LaLu3S4F4 in Imm2 / r²SCAN / cell volume V: 406.0 Å³ / number of formula units Z: 2
Hf4Ru5In in P4/mmm / r2SCAN+SOC / cell volume V (Z = 1): 167.6 Å³
ScSbS in P4/nmm / SOGGA / cell volume V (6 atoms): 128.3 Å³
Ba2TiVS6 in P-3m1 / CHGNet 0.3.0 (machine-learned potential) / cell volume V: 228.3 Å³ / number of formula units Z: 1
TaTiHf2Nb2Si4 in P2/m / SCAN+rVV10 / cell volume V: 160.8 Å³ / number of atoms in the cell: 10
WSO2 in P4/mmm / LDA / cell volume V (Z = 1): 66.15 Å³ / volume per atom: 16.54 Å³
Ga2Ti2O7 in C2/m / r2SCAN+U / cell volume V (Z = 2): 264.2 Å³
Sc4TaP5 in Immm / PBEsol / cell volume V: 348.1 Å³ / number of formula units Z: 2